Computed values

- Sn2AlHf5 (#140): r2SCAN unscreened plasma frequency 2.33 eV, RMS Fermi velocity 2.26 ×10⁵ m/s, product of resistivity and mean free path 23.3 ×10⁻¹⁶ Ω m², plasma frequency along the direction where it is lowest 1.86 eV, maximum plasma frequency 3.06 eV, figure of merit ρλ along the optimal transport axis 14.8 ×10⁻¹⁶ Ω m²
- Ba6GeO2 (C2/m): r2SCAN+rVV10 unscreened plasma frequency 1.03 eV, RMS Fermi velocity 2.72 ×10⁵ m/s, product of resistivity and mean free path 132 ×10⁻¹⁶ Ω m², plasma frequency along the direction where it is lowest 0.72 eV, maximum plasma frequency 1.18 eV, figure of merit ρλ along the optimal transport axis 103 ×10⁻¹⁶ Ω m²